DFT results

Task: estimate the r2SCAN shifted to the HSE06 gap result for TeO3 (space group R-3c).
Answer: no(589 nm) 2.13 and c-axis refractive index at 589 nm 2.16

Q: What does r²SCAN give for B14Co66Si20 metallic glass (remark: a learned potential made the glass)?
A: The material density is 7.539 g/cm^3, the ⟨CN⟩ is 11.895, the average distance between bonded atoms is 2.423 Å and the formation energy is -0.113 eV per atom.

Q: What does r2SCAN+rVV10 give for ZnAl2TiS6 (space group Imma, #74) (no spin)?
A: The formation energy is -1.27 eV per atom.

Q: What does mBEEF give for LaY2O4I (space group P4/mmm, #123)?
A: The formation energy is -3.47 eV per atom.

Q: What does r2SCAN+rVV10 give for Ba6IrO2 (space group C2/c, #15)?
A: The calculated single-layer band gap is 0.00 eV.

Task: estimate the r²SCAN result for TiNb2Sn (space group P4_2/mmc, #131).
Answer: Re εr at 633 nm wavelength -2.3 and imaginary permittivity ε″ at 633 nm 24

Q: What does r²SCAN give for Mg2Ti3VS8 (space group Cm, #8)?
A: The bare plasma frequency ωpl is 0.95 eV, the Fermi-surface rms average of vF is 1.93 ×10⁵ m/s, the ρ·λ is 110 ×10⁻¹⁶ Ω m², the ωp,min is 0.46 eV, the largest principal plasma frequency is 1.19 eV and the resistivity–mean free path product along the best axis is 73.1 ×10⁻¹⁶ Ω m².

Task: estimate the SevenNet-0 (machine-learned potential) result for La4PS7 (space group P-4m2, #115).
Answer: lowest optical phonon frequency at Γ (imaginary shown as negative) -216.3 1/cm

Task: estimate the r²SCAN result for a pair made of Ca incorporated on the Y sublattice and F incorporated on the O sublattice in cubic yttrium sesquioxide.
Answer: pair binding energy (Ca_Y¹⁻ + F_O¹⁺ -> (Ca_Y–F_O)⁰, positive = bound) 0.54 eV

Task: estimate the MACE-MPA-0 (machine-learned potential) result for FeRh4In5 (space group P4/mmm, #123).
Answer: volume 16.9 Å^3/atom

Task: estimate the r²SCAN result for Y2AgGe (space group Amm2, #38).
Answer: formation energy -0.68 eV per atom

Q: What does r2SCAN+rVV10 give for a-Si0.79Ca0.21O1.79 (remark: a learned potential made the glass)?
A: The harmonic heat capacity at 500 K is 0.941 kJ/(kg K) and the harmonic heat capacity at 600 K is 0.998 kJ/(kg K).

Q: What does r²SCAN give for KTl2SbF6 (space group P2_1/c, #14)?
A: The hull distance is 94 meV per atom, the atomisation energy per atom is 3.60 eV per atom, the D_calc is 5.71 g/cm^3 and the ΔHf (incl. SOC) is -2.268 eV per atom.

Q: What does r²SCAN give for La4Pt3Cu (space group Pm, #6) (remark: metallic, and in good metals electrons carry most of the heat)?
A: The ratio of bulk modulus to shear modulus is 4.00, the vl is 3.24 km/s, the transverse wave speed cT is 1.40 km/s, the Debye sound velocity vD is 1.59 km/s, the Debye temperature θD is 161 K and the theoretical minimum κL is 0.39 W/m·K.

Task: estimate the r2SCAN+rVV10 result for Nb2Sn3S2Se8 (space group P3m1).
Answer: D_calc 5.683 g/cm^3, mean nearest-neighbour (NN) spacing 2.633 Å, lattice parameter along the a axis 3.678 Å, c 30.88 Å and average distance from the Nb site to its 6 nearest neighbors 2.613 Å

Q: What does r2SCAN+rVV10 give for C2/c Ta2O5(111) on P-421m AgYTe2(100)?
A: The work of separation is 0.76 J m-2, the minimum interfacial distance is 2.15 Å and the interface dipole (ID) is -1.20 eV.

Task: estimate the r²SCAN result for Ti12CoIn3 (space group P4/mmm).
Answer: electronic density of states at the Fermi level N(EF) 0.74 per eV per atom

Q: What does r²SCAN give for the (311) surface of Sr2HfSiO6 (space group Fm-3m, #225)?
A: The surface energy γ is 1.35 J m-2.

Q: What does mBEEF give for HfNb2WO10 (space group P4mm, #99) (remark: doubtful)?
A: The mh* (harmonic average over directions) is 0.579 m_0.

Task: estimate the r²SCAN result for Lu2ScBiO6 (space group R3, #146) (remark: doubtful: two programs disagree under PBEsol).
Answer: D_calc 8.440 g/cm^3 and c 14.90 Å

Q: What does r2SCAN+rVV10 with HSE06 band edges give for rhombohedral Pt2Te3(0001) on SiC(110) (F-43m) (remark: this method failed a lab check: a barrier's change between two metals on one substrate)?
A: The ΦBn is 0.46 eV and the ΦBp is 1.76 eV.

Q: What does LDA give for Zr3PdPtNiAl3 (space group P-6, #174)?
A: The density of electronic states g(E) within roughly 0.2 eV on either side of the Fermi level is 0.403 states/eV per atom.

Task: estimate the r²SCAN result for Fe2Ni5Rh5 (space group C2/m, #12).
Answer: Fe 3d orbital occupancy per atom 6.5, mean energy of the filled iron 3d states measured from the Fermi level -3.45 eV, Ni 3d orbital occupancy per atom 8.7, mean energy of the filled nickel 3d states measured from the Fermi level -2.16 eV, Rh 4d orbital occupancy per atom 8.3 and mean energy of the filled rhodium 4d states measured from the Fermi level -2.94 eV

Task: estimate the r2SCAN+rVV10 result for the (100) surface of PbIn2S4 (space group Pnma, #62).
Answer: surface energy γ 0.57 J m-2

Task: estimate the HSE06 result for the Hf 4f7/2 XPS peak of hafnium(IV) oxide (HfO2) (space group Pca2_1, #29).
Answer: binding energy EB (E_VBM = 0) 13.66 eV

Q: What does r2SCAN+rVV10 give for K2OsI2Cl4 (space group C2/m)?
A: The effective mass of holes at 20° to the ab-plane normal is 3.5 m_0 and the b-axis hole effective mass is 12 m_0.

Task: estimate the HISS result for Ca3Al4Sn2 (space group P-62m, #189) (remark: doubtful).
Answer: density of electronic states g(E) within roughly 0.2 eV on either side of the Fermi level 0.253 states/eV per atom

Task: estimate the r2SCAN+rVV10 result for cubic ZnS(110)/Ruddlesden-Popper Ba2ZrS4(001).
Answer: work of separation 0.462 J m-2, minimum interfacial distance 2.35 Å and interface dipole (ID) 1.54 eV

Q: What does r2SCAN+rVV10 give for PtTe5 (space group C2/m, #12)?
A: The R(450 nm) is 67 %, the R(550 nm) is 77 %, the R(633 nm) is 78 % and the R(650 nm) is 77 %.

Q: What does r2SCAN+rVV10 give for Sn4BiSbTe2 (space group P2/m)?
A: The R(450 nm) is 81 %, the R(550 nm) is 78 %, the R(633 nm) is 73 % and the R(650 nm) is 73 %.

Task: estimate the r²SCAN result for Sc3PdGaAl2Ge2 (space group Amm2).
Answer: abs. cross section per particle volume (small sphere in water, 400–700 nm) 12 μm²/μm³ and abs. cross section per particle volume (small sphere in water, 700–1350 nm) 4.4 μm²/μm³

Q: What does r²SCAN give for Ca3Ni2Zn2Sb4 (space group P-3m1, #164)?
A: The Fermi-level DOS including spin-orbit effects is 0.42 per eV per atom.